First-principles data

| compound | space group | functional | result |
|---|---|---|---|
| La3NpO6Cl3 | P63/m, #176 | r2SCAN | VB1–VB2 splitting in the spin channel of the VBM 0.80 eV |
| KLi6UO6 | R-3m, #166 | r²SCAN+U | VB1–VB2 splitting in the spin channel of the VBM 1.27 eV; energy separation between the spin-up and spin-down valence-band maxima 1.21 eV |